Compound  Symmetry  Case  Functional  Remark  Result
PbFCl-type yttrium sulfide fluoride  -  O-for-F substitution (O_F), in the growth environment that most promotes this defect  r²SCAN with HSE06 band edges  -  ΔE_f(q = 0) with the Fermi energy at the VBM 1.09 eV; ΔE_f(q = -1) with the Fermi energy at the VBM 1.47 eV
monoclinic rubidium lanthanum tungstate  C2/m, no. 12  La vacancy defect (Vac_La), in the growth environment that most promotes this defect  r²SCAN with HSE06 band edges  further charges may be stable  ΔE_f(q = -3) with the Fermi energy at the VBM 10.68 eV
monoclinic lead titanium oxide  C2/c, no. 15  Ni-for-Ti substitution (Ni_Ti), 4e position (0, 0.7, 0.25), grown under conditions most conducive to this defect  r²SCAN with HSE06 band edges  further charges may be stable  ΔE_f(q = 0) with the Fermi energy at the VBM 1.12 eV; ΔE_f(q = -1) with the Fermi energy at the VBM 2.68 eV
tetragonal magnesium mercury zinc selenide (Mg₂HgZnSe₄)  I4̄2m, no. 121  antisite Mg on the Zn sublattice (Mg_Zn), in the growth environment that most promotes this defect  r²SCAN+rVV10 with HSE06 band edges  -  ΔE_f(q = +2) with the Fermi energy at the VBM 0.33 eV; ΔE_f(q = 0) with the Fermi energy at the VBM 0.01 eV
cubic Bi₁₂GeO₂₀  I23, no. 197  Sn-for-Bi substitution (Sn_Bi), in the growth environment that most promotes this defect  r²SCAN with HSE06 band edges  -  ΔE_f(q = 0) with the Fermi energy at the VBM 1.84 eV; ΔE_f(q = -1) with the Fermi energy at the VBM 3.64 eV
orthorhombic tin(II) oxide carbodiimide  Pccn, no. 56  interstitial H (Hᵢ), in the growth environment that most promotes this defect  r²SCAN with HSE06 band edges  -  ΔE_f(q = +1) with the Fermi energy at the VBM 0.50 eV; ΔE_f(q = 0) with the Fermi energy at the VBM 2.06 eV; ΔE_f(q = -1) with the Fermi energy at the VBM 2.64 eV
SrAu2SnSe4  I222  Al on Sn's site, in the growth that favours it most  r²SCAN+rVV10 with HSE06 band edges  -  ΔE_f(q = 0) with the Fermi energy at the VBM 0.40 eV; ΔE_f(q = -1) with the Fermi energy at the VBM 0.44 eV
tetradymite-type Sb₂Te₂Se  -  Sn-for-Sb substitution (Sn_Sb), in the growth environment that most promotes this defect  r²SCAN+rVV10 with HSE06 band edges  -  ΔE_f(q = 0) with the Fermi energy at the VBM 0.11 eV; ΔE_f(q = -1) with the Fermi energy at the VBM 0.11 eV
cubic dysprosium(III) oxide  -  Y-for-Dy substitution (Y_Dy), 8a site (0, 0, 0), most favorable growth conditions for the defect  r²SCAN with HSE06 band edges  -  ΔE_f(q = 0) with the Fermi energy at the VBM -0.06 eV; ΔE_f(q = -2) with the Fermi energy at the VBM 11.19 eV
Y2TeSe2  Immm  interstitial Te, in the growth that favours it most  r²SCAN+rVV10 with HSE06 band edges  further charges may be stable  ΔE_f(q = +4) with the Fermi energy at the VBM -0.18 eV; ΔE_f(q = +3) with the Fermi energy at the VBM -0.03 eV; ΔE_f(q = +2) with the Fermi energy at the VBM 0.20 eV; ΔE_f(q = +1) with the Fermi energy at the VBM 0.10 eV; ΔE_f(q = 0) with the Fermi energy at the VBM 0.20 eV; ΔE_f(q = -1) with the Fermi energy at the VBM 2.04 eV
triclinic SrSb₂F₁₂  P1̄, no. 2  interstitial H (Hᵢ), in the growth environment that most promotes this defect  r²SCAN+rVV10 with HSE06 band edges  further charges may be stable  ΔE_f(q = +1) with the Fermi energy at the VBM -3.84 eV; ΔE_f(q = 0) with the Fermi energy at the VBM 1.39 eV; ΔE_f(q = -1) with the Fermi energy at the VBM 6.46 eV
K2Pb(SO4)2  R-3m  Tl on Pb's site, in the growth that favours it most  r²SCAN with HSE06 band edges  further charges may be stable  ΔE_f(q = -1) with the Fermi energy at the VBM 2.20 eV
cubic aluminium antimonide  F4̄3m, no. 216  antisite Al on the Sb sublattice (Al_Sb), in the growth environment that most promotes this defect  r²SCAN+rVV10 with HSE06 band edges  further charges may be stable  ΔE_f(q = 0) with the Fermi energy at the VBM 2.45 eV; ΔE_f(q = -1) with the Fermi energy at the VBM 2.95 eV; ΔE_f(q = -2) with the Fermi energy at the VBM 3.93 eV
monoclinic Ba₆Te₃SeS₂  C2/m, no. 12  interstitial H (Hᵢ), in the growth environment that most promotes this defect  r²SCAN+rVV10 with HSE06 band edges  -  ΔE_f(q = +1) with the Fermi energy at the VBM 0.35 eV; ΔE_f(q = 0) with the Fermi energy at the VBM 2.17 eV; ΔE_f(q = -1) with the Fermi energy at the VBM 2.89 eV
cubic ordered GaSb₀.₂₅As₀.₇₅  P4̄3m, no. 215  As interstitial (Asᵢ), in the growth environment that most promotes this defect  r²SCAN+rVV10 with HSE06 band edges  -  ΔE_f(q = +2) with the Fermi energy at the VBM 3.51 eV; ΔE_f(q = +1) with the Fermi energy at the VBM 3.15 eV; ΔE_f(q = 0) with the Fermi energy at the VBM 3.38 eV; ΔE_f(q = -1) with the Fermi energy at the VBM 3.88 eV
rhombohedral tellurium  R3̄, no. 148  interstitial Cu (Cuᵢ), in the growth environment that most promotes this defect  r²SCAN+rVV10 with HSE06 band edges  further charges may be stable  ΔE_f(q = +1) with the Fermi energy at the VBM 0.21 eV; ΔE_f(q = 0) with the Fermi energy at the VBM 0.77 eV; ΔE_f(q = -1) with the Fermi energy at the VBM 1.21 eV
tetragonal potassium silver oxide (KAgO)  I4/mmm, no. 139  Ba-for-K substitution (Ba_K), in the growth environment that most promotes this defect  r²SCAN with HSE06 band edges  further charges may be stable  ΔE_f(q = 0) with the Fermi energy at the VBM 2.10 eV
monoclinic AgInTeSe  Cc, no. 9  In vacancy defect (Vac_In), in the growth environment that most promotes this defect  r²SCAN+rVV10 with HSE06 band edges  -  ΔE_f(q = +3) with the Fermi energy at the VBM 2.44 eV; ΔE_f(q = +2) with the Fermi energy at the VBM 2.23 eV; ΔE_f(q = +1) with the Fermi energy at the VBM 2.04 eV; ΔE_f(q = 0) with the Fermi energy at the VBM 2.29 eV; ΔE_f(q = -2) with the Fermi energy at the VBM 3.05 eV; ΔE_f(q = -3) with the Fermi energy at the VBM 4.13 eV
rhombohedral Ba₄Nb₂TeO₁₂  R3m, no. 160  F-for-O substitution (F_O), Wyckoff position 9b at (0.17, 0.83, 0.5), most favourable chemical potential limit for the defect  r²SCAN with HSE06 band edges  further charges may be stable  ΔE_f(q = +1) with the Fermi energy at the VBM -1.74 eV
4H-zinc(II) sulfide  P6₃mc, no. 186  N-for-S substitution (N_S), 2a site (0, 0, 0.19), most favorable growth conditions for the defect  r²SCAN with HSE06 band edges  further charges may be stable  ΔE_f(q = -1) with the Fermi energy at the VBM 3.18 eV
rhombohedral Bi₂Se₂S  R3m, no. 160  Se interstitial (Seᵢ), in the growth environment that most promotes this defect  r²SCAN+rVV10 with HSE06 band edges  further charges may be stable  ΔE_f(q = +4) with the Fermi energy at the VBM -0.15 eV; ΔE_f(q = +3) with the Fermi energy at the VBM 0.31 eV; ΔE_f(q = +2) with the Fermi energy at the VBM 0.47 eV
monoclinic yttrium copper selenide (YCuSe₂)  C2/m, no. 12  Cu interstitial (Cuᵢ), in the growth environment that most promotes this defect  r²SCAN with HSE06 band edges  -  ΔE_f(q = +1) with the Fermi energy at the VBM -0.24 eV; ΔE_f(q = 0) with the Fermi energy at the VBM 1.67 eV
hexagonal barium aluminum borate difluoride  P6̄2c, no. 190  Al vacancy defect (Vac_Al), in the growth environment that most promotes this defect  r²SCAN with HSE06 band edges  -  ΔE_f(q = -3) with the Fermi energy at the VBM 14.33 eV
monoclinic Ag₂In₂Te₃S  C2, no. 5  antisite In on the Ag sublattice (In_Ag), in the growth environment that most promotes this defect  r²SCAN+rVV10 with HSE06 band edges  further charges may be stable  ΔE_f(q = +2) with the Fermi energy at the VBM -0.27 eV; ΔE_f(q = +1) with the Fermi energy at the VBM 0.61 eV; ΔE_f(q = 0) with the Fermi energy at the VBM 1.41 eV
tetragonal KNaLaNbO₅  P4/nmm, no. 129  O vacancy defect (Vac_O), lattice site 8j, frac. coords. 0.02 0.02 0.68, grown under conditions where the defect forms most readily  r²SCAN with HSE06 band edges  further charges may be stable  ΔE_f(q = +2) with the Fermi energy at the VBM -6.18 eV; ΔE_f(q = +1) with the Fermi energy at the VBM -2.73 eV; ΔE_f(q = 0) with the Fermi energy at the VBM 1.18 eV
monoclinic Cu₂ZnSiSe₂S₂  C2, no. 5  antisite S on the Se sublattice (S_Se), in the growth environment that most promotes this defect  r²SCAN with HSE06 band edges  -  ΔE_f(q = 0) with the Fermi energy at the VBM 0.03 eV
monoclinic sodium ditellurite  C2/c, no. 15  Te vacancy defect (Vac_Te), Wyckoff site 8f, x = 0.06, y = 0.5, z = 0.18, optimal growth conditions for forming this defect  r²SCAN with HSE06 band edges  -  ΔE_f(q = +1) with the Fermi energy at the VBM 2.46 eV; ΔE_f(q = -2) with the Fermi energy at the VBM 5.43 eV; ΔE_f(q = -3) with the Fermi energy at the VBM 8.52 eV; ΔE_f(q = -4) with the Fermi energy at the VBM 11.94 eV
monoclinic ordered Mg₀.₈Zn₀.₂O  C2/m, no. 12  N-for-O substitution (N_O), 4i, frac. coords. 0.4 0 0.1, growth conditions minimizing the defect's E_form  r²SCAN with HSE06 band edges  -  ΔE_f(q = 0) with the Fermi energy at the VBM 3.16 eV; ΔE_f(q = -1) with the Fermi energy at the VBM 5.30 eV
hexagonal cadmium(II) selenide  P6₃mc, no. 186  F-for-Se substitution (F_Se), Wyckoff 2b, x = 1/3, y = 2/3, z = 0.44, at the chemical potential limit most favourable to the defect  r²SCAN+rVV10 with HSE06 band edges  -  ΔE_f(q = +1) with the Fermi energy at the VBM -0.13 eV; ΔE_f(q = 0) with the Fermi energy at the VBM 1.40 eV; ΔE_f(q = -1) with the Fermi energy at the VBM 3.06 eV
monoclinic ordered SrSe₀.₂₅S₀.₇₅  C2/m, no. 12  Li-for-Sr substitution (Li_Sr), 4i, frac. coords. 0.37 0 0.13, growth conditions minimizing the defect's E_form  r²SCAN+rVV10 with HSE06 band edges  further charges may be stable  ΔE_f(q = +2) with the Fermi energy at the VBM 1.69 eV; ΔE_f(q = +1) with the Fermi energy at the VBM 1.89 eV; ΔE_f(q = 0) with the Fermi energy at the VBM 1.54 eV; ΔE_f(q = -1) with the Fermi energy at the VBM 2.15 eV
orthorhombic K₂AgSbS₄  Pnn2, no. 34  S vacancy defect (Vac_S), Wyckoff 4c, x = 0.22, y = 0.58, z = 0.64, in the chemical potential limit that most favors the defect  r²SCAN+rVV10 with HSE06 band edges  further charges may be stable  ΔE_f(q = 0) with the Fermi energy at the VBM 0.69 eV
trirutile zinc antimonate  -  O interstitial (Oᵢ), in the growth environment that most promotes this defect  r²SCAN with HSE06 band edges  -  ΔE_f(q = +2) with the Fermi energy at the VBM 2.53 eV; ΔE_f(q = +1) with the Fermi energy at the VBM 3.12 eV; ΔE_f(q = 0) with the Fermi energy at the VBM 3.75 eV